Crystal, Symmetry, Theory, Vibrational free energy (50 K) [meV/atom], Vibrational free energy (100 K) [meV/atom], Vibrational free energy (200 K) [meV/atom], Vibrational free energy (298 K) [meV/atom], Vibrational free energy (600 K) [meV/atom], Vibrational free energy (1000 K) [meV/atom]
ZnScCrS4 (zinc scandium chromium sulfide), Imma, r²SCAN, 43, 41, 28, 6, -103, -307
Ca3Si2P4, P21/c, r²SCAN, 46, 44, 32, 11, -95, -294
NaFe2(HPO4)(PO4), P-1, r2SCAN+U, 99, 97, 87, 71, -10, -167
Zn2(O2)F4, C2/m, r2SCAN+rVV10, 51, 47, 30, 4, -116, -331